NiTeO3 (Pnma), temperature: 300 / HSE / share of the heat-carrying phonons' scattering that is by four-phonon collisions at 300 K by the Boltzmann equation in HSE06 4.9 % / free path beyond which half of the heat is carried at 300 K by the Boltzmann equation in HSE06 21.8 nm
Cd2MnTe3 (cadmium manganese telluride) (Imm2), temperature: 300 / HSE / share of the heat-carrying phonons' scattering that is by four-phonon collisions at 300 K by the Boltzmann equation in HSE06 22.9 % / free path beyond which half of the heat is carried at 300 K by the Boltzmann equation in HSE06 269.3 nm